Computed values

Q: What does r²SCAN give for CrAgNaO<sub>4</sub> in I-4 (remark: doubtful)?
A: The hole effective mass m<sub>h</sub>* harmonically averaged over directions is 7.409 m_e.